{"formula": "thorite (thorium(IV) silicate) (ThSiO4)", "xc": "r2SCAN", "isochoric heat capacity CV at T = 50 K [J/(mol K)]": 15.0, "isochoric heat capacity CV at T = 100 K [J/(mol K)]": 43.2, "isochoric heat capacity CV at T = 200 K [J/(mol K)]": 82.2, "isochoric heat capacity CV at T = 298 K [J/(mol K)]": 105.0, "isochoric heat capacity CV at T = 600 K [J/(mol K)]": 133.8, "isochoric heat capacity CV at T = 1000 K [J/(mol K)]": 143.4}
{"formula": "In3Te4", "sg": "R-3m, rhombohedral", "xc": "r2SCAN+rVV10, harmonic, at constant volume", "harmonic vibrational heat capacity at 298 K calculated with r2SCAN [J/(mol K)]": 171.5}